PET-OMAD-S (machine-learned potential) run on ScAl2BN4 (Pm) finished: unit cell volume = 81.45 Å³, number of formula units Z = 1
PBEsol run on MoAu4 (C2/m) finished: volume of the unit cell (Z = 2) = 166.6 Å³, volume per atom = 16.66 Å³